DFT results

Compound  Space group  Case  Functional  Result
Ni3Sn2P2  R-3m  -  GGA-PBEsol  min. optical phonon freq. at Γ (imag. as negative) 34.11 cm⁻¹
AuCu3-type ThSn3  -  -3% biaxial strain in the (001) plane, other dimensions held  PET-MAD-S 1.6 (machine-learned potential)  min. optical phonon freq. at Γ (imag. as negative) 70.00 cm⁻¹
TiTaCN  P4/mmm  -  MACE-MPA-0 (machine-learned potential)  min. optical phonon freq. at Γ (imag. as negative) 142.3 cm⁻¹
TaNbC2  #164  -  r²SCAN  min. optical phonon freq. at Γ (imag. as negative) 93.18 cm⁻¹; ρab (phonon-limited, 300 K) 40.48 μΩ-cm; phonon-limited resistivity along the c axis at room temperature 20.93 μΩ-cm; λ 0.633; mean free path le of conduction electrons at room temperature 4.005 nm